Task: estimate the r2SCAN meta-GGA result for Na5Os3O12 (P31m).
Answer: plasma frequency 1.65 eV, rms Fermi velocity 2.66 ×10⁵ m/s, resistivity times mean free path 50.0 ×10⁻¹⁶ Ω m², lowest plasma frequency 0.16 eV, highest plasma frequency 2.84 eV and resistivity times mean free path along best axis 16.8 ×10⁻¹⁶ Ω m²

Task: estimate the r²SCAN shifted to the HSE06 gap result for LuP5O14 (C2/c).
Answer: refractive index at long wavelengths 1.61, electronic permittivity 2.58, refractive index at 589 nm 1.62, birefringence at long wavelengths 0.028, birefringence at 589 nm 0.029 and Abbe number 81

Task: estimate the r2SCAN meta-GGA result for a randomly substituted solid solution of SrHf0.125Sn0.875O3 (I4/mcm) (remark: The cell didn't keep the structure that is given, since the atoms of one kind of site moved 0.32 Å together, so its values are those of a distorted form).
Answer: formation energy -2.63 eV/atom

Task: estimate the r2SCAN meta-GGA result for the (101) surface plane of TaNiB2 (Pnma) (terminated by 2 Ni, with 2 B beneath).
Answer: work function 4.54 eV

Task: estimate the PET-OMat-S (machine-learned potential) result for FeCo2PdN (P4/mmm).
Answer: lowest optical phonon at the zone centre (negative if imaginary) 128.9 cm⁻¹

Task: estimate the r²SCAN+U result for dolomite-type CaCo(CO3)2.
Answer: energy above hull 3 meV/atom and density 3.39 g/cm³

Task: estimate the vdW-DF2 result for BeZnSnGeP4 (Aem2) (remark: doubtful: it includes the strain energy of another functional's geometry).
Answer: energy relative to the I-4 order 26.98 meV/atom

Q: What does r2SCAN meta-GGA give for Sr2EuNbO6 (P21/c)?
A: The electrons per atom (filled shells, Eu 5d) is 1.3, the band centre from the valence band top (filled shells, Eu 5d) is -2.90 eV, the electrons per atom (filled shells, Eu 4f) is 6.2, the band centre from the valence band top (filled shells, Eu 4f) is -0.91 eV, the electrons per atom (filled shells, Nb 4d) is 2.5 and the band centre from the valence band top (filled shells, Nb 4d) is -3.86 eV.